Compound, Symmetry, Method, Result
AlGaFe, I4mm, r²SCAN, largest spin moment within a sphere 1.36 μB
NpScSr2S6, P2_1/c, r²SCAN, largest spin moment within a sphere 2.33 μB
Ga2RhCoFe2Ti2, P-4m2, r²SCAN, largest spin moment within a sphere 0.76 μB
Ba3NbV2O9, Cm, r2SCAN+U, largest spin moment within a sphere 1.43 μB; best other order less best altermagnet -111 meV per magnetic atom